Calculated properties

We ran GGA-PBEsol on Ta2Si in I4/mcm and found that its volume of the conventional unit cell is 189.8 Å³ and its number of atoms in the cell is 12.

We ran r²SCAN on Ag2SbAsO6 in Imma and found that its volume of the conventional unit cell is 495.6 Å³ and its number of atoms in the cell is 40.

We ran GGA-PBEsol on Ca$_{4}$Sn$_{3}$O$_{10}$ in I4/mmm, #139 and found that its volume of the conventional unit cell is 451.5 Å³ and its number of atoms in the cell is 34.

We ran r²SCAN on Ba5Ge3 in I4/mcm and found that its volume of the conventional unit cell (Z = 4) is 1221 Å³ and its volume per atom is 38.15 Å³.

We ran r²SCAN on sodium niobate (NaNbO$_{3}$) in Pbcm, #57 and found that its volume of the conventional unit cell is 283.0 Å³ and its number of atoms in the cell is 20.

We ran r²SCAN on Pd$_{6}$Au$_{2}$Sn in P4$_{2}$/mnm, #136 and found that its volume of the conventional unit cell (Z = 2) is 288.4 Å³ and its volume per atom is 16.02 Å³.

We ran MACE-MPA-0 (machine-learned potential) on In$_{2}$GaAs$_{3}$ in Imm2, #44 and found that its volume of the conventional unit cell is 332.7 Å³ and its number of formula units Z is 2.

When K$_{2}$CoO$_{4}$ in Pnma, #62 is calculated with r²SCAN, the volume of the conventional unit cell (28 atoms) is 451.9 Å³ and the volume per atom is 16.14 Å³.

When ScYO3 in R3c is calculated with r²SCAN, the volume of the conventional unit cell (hexagonal axes, 30 atoms) is 387.4 Å³.

We ran r²SCAN on CoNi$_{2}$Ga in P4/mmm, #123 and found that its volume of the conventional unit cell is 45.50 Å³, its number of atoms in the cell is 4 and its volume per atom is 11.37 Å³.

We ran r2SCAN+rVV10 on IST (In$_{3}$SbTe$_{2}$) in I4/mmm, #139 and found that its volume of the conventional unit cell is 345.7 Å³ and its number of atoms in the cell is 12.

We ran AM05 on Ga$_{2}$AlSb$_{3}$ in F222, #22 and found that its volume of the conventional unit cell is 558.9 Å³, its number of formula units Z is 4 and its volume per atom is 23.29 Å³.